Computed values

CaNi2Zn3 (P6/mmm); r²SCAN; unit-cell volume 276.7 Å³; number of atoms in the cell 18
AuLu3O6 (P-1); PBEsol; unit-cell volume (Z = 1) 127.0 Å³; volume per atom 12.70 Å³
FePd12Cu6 (R-3); r²SCAN; cell volume V (hexagonal axes) 788.3 Å³; number of atoms in the cell 57
N2S2Y2Zr (P2_1/m); r²SCAN+rVV10; unit cell volume 254.7 Å³; number of formula units Z 2; volume per atom 18.19 Å³
Cl5NiTl2 (I4mm); r²SCAN; cell volume V (Z = 2) 450.7 Å³
Ce2Cu2In (P4/mbm); r²SCAN; conventional cell volume (10 atoms) 220.0 Å³
GeTiCSn (P3m1); AM05; conventional cell volume 73.29 Å³; number of formula units Z 1; volume per atom 18.32 Å³
orthorhombic LuNiO3; PBEsol; volume of the unit cell 200.8 Å³; number of atoms in the cell 20
spinel Al2S4Zn; LDA; unit cell volume (Z = 8) 968.8 Å³; volume per atom 17.30 Å³
Al3GaIn2Sb6 (P3m1); PBEsol; cell volume (Z = 1) 369.9 Å³; volume per atom 30.82 Å³
Cd2Hg2SeTe3 (Pmm2); Stillinger-Weber (force field); volume of the conventional unit cell (8 atoms) 258.2 Å³
F3Mn (R-3); r²SCAN+U; unit cell volume (hexagonal axes, 24 atoms) 320.9 Å³